| compound | space group | functional | result |
|---|---|---|---|
| ordered Ba₀.₅Sr₀.₅TiO₃ | Fm3̄m, cubic | rigid-ion Morse (force field) | unit-cell volume (40 atoms) 498.5 Å³ |
| CuCdCa₄O₆ | C2/m, monoclinic | r2SCAN | unit cell volume 318.9 Å³; number of formula units Z 2; volume per atom 13.29 Å³ |
| BaSrRhAs | Amm2 | r2SCAN+rVV10 | unit cell volume (8 atoms) 222.6 Å³ |
| CrSi₂ | I4/mmm, tetragonal | MACE-MPA-0 (machine-learned potential) | unit cell volume (Z = 2) 71.07 Å³; volume per atom 11.85 Å³ |
| SbPt7 | Fm-3m | GFN1-xTB (tight binding) | unit cell volume 506.8 Å³; number of formula units Z 4 |
| AgKSe | Cmcm, orthorhombic | PBE | volume of the unit cell 478.6 Å³; number of formula units Z 4 |
| Ir₂BaB₂ | I4/mmm, tetragonal | MS-PBEl | cell volume V (10 atoms) 176.7 Å³; volume per atom 17.67 Å³ |
| Pb₅Sn₂Si | Pm, monoclinic | PBE | unit cell volume 310.6 Å³; number of formula units Z 1 |
| ZnFeZr₂ | P4/mmm, tetragonal | PBEsol | conventional cell volume 66.63 Å³; number of atoms in the cell 4 |
| Cs4Au2PBi | Amm2 | r2SCAN | conventional cell volume (16 atoms) 641.0 Å³; volume per atom 40.06 Å³ |
| Pd₂TaSe₄ | Pmc2₁, orthorhombic | r2SCAN+rVV10 | unit cell volume 621.3 Å³; number of atoms in the cell 28 |
| Ca₃BSbO₃ | P6₃/mmc, hexagonal | SCAN+rVV10 | volume of the conventional unit cell 290.3 Å³; number of formula units Z 2 |
| AlScO₃ | Pna2₁, orthorhombic | r2SCAN | cell volume 428.0 Å³; number of formula units Z 8 |
| Mn₂As | P4/nmm, tetragonal | r2SCAN+rVV10 | cell volume 90.54 Å³; number of formula units Z 2 |
| vacancy-ordered double perovskite Cs2ZrBr6 | Fm-3m | HSE06 | unit cell volume 1385 Å³; number of atoms in the cell 36 |
| Zn₅Pd₆Rh | Cmmm, orthorhombic | r2SCAN | unit cell volume 338.2 Å³; number of atoms in the cell 24 |
| HgCs₂S₂ | C2/m, monoclinic | PBEsol | volume of the conventional unit cell (10 atoms) 381.3 Å³ |
| NaBi3S5 | C2/m | r2SCAN+rVV10 | volume of the unit cell (36 atoms) 899.6 Å³ |
| cubic SnCsBr₃ | - | PBE | volume of the unit cell 206.5 Å³; number of formula units Z 1 |
| RuAs | Pnma, orthorhombic | r2SCAN | cell volume 121.7 Å³; number of atoms in the cell 8 |
| ZnAuPtSr | R3m, rhombohedral | BEEF-vdW | unit cell volume (hexagonal axes) 283.4 Å³; number of formula units Z 3 |
| Co3NiAl2 | Cm | PBEsol | conventional cell volume 134.8 Å³; number of formula units Z 2 |
| PtRhHf₂ | Cmcm, orthorhombic | r2SCAN | unit cell volume (16 atoms) 289.0 Å³ |
| WTiK₂N₄ | I4̄, tetragonal | MACE-MPA-0 (machine-learned potential) | cell volume 287.8 Å³; number of formula units Z 2; volume per atom 17.99 Å³ |